DFT results

Ca₂Pt₃InAl₄ in No. 115
functional: DFT (r2SCAN)
unit cell volume: 195.6 Å³
number of atoms in the cell: 10

Na₅LiC₆ in No. 44
functional: DFT (PBEsol)
unit cell volume: 397.2 Å³
number of formula units Z: 2
volume per atom: 16.55 Å³

Ir₃Si₂ in No. 164
functional: DFT (PBEsol)
unit cell volume: 70.30 Å³
number of atoms in the cell: 5

AgAl₅ in No. 10
functional: MS-PBEl
unit cell volume (6 atoms): 99.12 Å³
volume per atom: 16.52 Å³

Ti₄CN₂ in No. 119
functional: DFT (r2SCAN)
unit cell volume: 154.0 Å³
number of formula units Z: 2

Sn₂GeBr₆ in No. 166
functional: r2SCAN+rVV10
unit cell volume (hexagonal axes, Z = 3): 866.7 Å³

antimony tribromide in No. 12
functional: PBE+D3(BJ)
unit cell volume: 541.1 Å³
number of formula units Z: 4

Hf₃V₂O₁₀ in No. 166
functional: DFT (r2SCAN)
unit cell volume (hexagonal axes, 45 atoms): 445.7 Å³

HfSnS₂Se₂ in No. 8
functional: optB88-vdW
unit cell volume: 615.6 Å³
number of formula units Z: 4

white tin (tin)
functional: r2SCAN+D3(BJ)-ATM
unit cell volume: 108.5 Å³
number of atoms in the cell: 4

talc-1A (Mg₃Si₄O₁₀(OH)₂)
functional: r2SCAN+rVV10
unit cell volume (Z = 1): 221.8 Å³

MnAl6 in Cmcm
functional: DFT (r2SCAN)
unit cell volume: 425.0 Å³
number of atoms in the cell: 28
volume per atom: 15.18 Å³

IrRhAl₂ in No. 123
functional: DFT (PBE)
unit cell volume (Z = 1): 54.56 Å³

Sc2HfIr2 in P-3m1
functional: DFT (r2SCAN)
unit cell volume (Z = 1): 98.51 Å³

SnGeSi in No. 164
functional: DFT (r2SCAN)
unit cell volume (6 atoms): 153.7 Å³

α-MoSi2 in I4/mmm
functional: DFT (r2SCAN)
unit cell volume: 80.16 Å³
number of atoms in the cell: 6